Within r2SCAN, AuAg₂RbS₂ (C2/c, #15) is found to have a volume of 28 Å³/atom.